Simulation summary

r2SCAN gives Ra2CaPuO6 (C2/m) a total magnetic moment per atom of 0.00 μB per atom.
r2SCAN predicts that IrPtRu2Ni4Si4 (I4mm) has a total magnetic moment per atom of 0.24 μB per atom.
r2SCAN+rVV10 gives BaSr2Zn2Ga2 (R-3m) a total magnetic moment per atom of 0.10 μB per atom.
HSE06 gives KBa5Po(BO3)3 (P6_3mc) a total magnetic moment per atom of 0.00 μB per atom.
HSE06 gives a (11-20)-oriented CoPt2Cu surface (R3m) (5.3 Å film) a total magnetic moment per atom of 0.65 μB per atom.
r2SCAN gives CaCr2As2 (I4/mmm) a total magnetic moment per atom of 0.00 μB per atom.
r2SCAN predicts that L12 FeNi3 (Pm-3m) has a total magnetic moment per atom of 1.33 μB per atom. Experimentally, FeNi3 (Pm-3m) has a saturation moment per atom of 1.2 μB (Cu3Au type, 0 K, ordered state).
vdW-DF2 gives MnPt4Ni3 (I4/mmm) a total magnetic moment per atom of 0.63 μB per atom.
r2SCAN+U gives Co3TiO8 (P6_3mc) a total magnetic moment per atom of 0.00 μB per atom.
r2SCAN predicts that HfTiIrCu (F-43m) has a total magnetic moment per atom of 0.02 μB per atom.
HSE06 predicts that MoVTe4 (P-6m2) has a total magnetic moment per atom of 0.17 μB per atom.
r2SCAN+U+rVV10 predicts that CsFePuCl6 (C2) has a total magnetic moment per atom of 0.11 μB per atom.
r2SCAN+U gives Zr15VO32 (P1) (remark: the magnetic order is undecided) a total magnetic moment per atom of 0.02 μB per atom.
WC gives Ce3Ni2O6 (I4/mmm) a total magnetic moment per atom of 0.14 μB per atom.
r2SCAN gives VRu2Zn (Fm-3m) a total magnetic moment per atom of 0.00 μB per atom.
r2SCAN+U gives CsAlVO(PO4)2·H2O (P2_1/c) a total magnetic moment per atom of 0.00 μB per atom.
r2SCAN+U predicts that LiBaCrF6 (P21/c) has a total magnetic moment per atom of 0.33 μB per atom.
r2SCAN predicts that Ta2W3Mn (R-3m) has a total magnetic moment per atom of 0.45 μB per atom.
r2SCAN+U gives AuCrO4 (P2_1/m) a total magnetic moment per atom of 0.00 μB per atom.
r2SCAN gives K3EuSi2O7 (P63/mmc) a total magnetic moment per atom of 0.46 μB per atom.
r2SCAN gives hollandite-type IrO2 a total magnetic moment per atom of 0.00 μB per atom.
r2SCAN gives SrRuO3 (Cmcm) a total magnetic moment per atom of 0.00 μB per atom. In the lab, SrRuO3 (GdFeO3-type orthorhombic perovskite, Pnma) shows a saturation moment per atom of 0.32 μB (approximate).
r2SCAN gives In2W3O12 (P2_13) a total magnetic moment per atom of 0.00 μB per atom.
r2SCAN predicts that LaEuPo2 (P4/mmm) (+1.5% shear strain between [001] and [100]) has a total magnetic moment per atom of 1.76 μB per atom.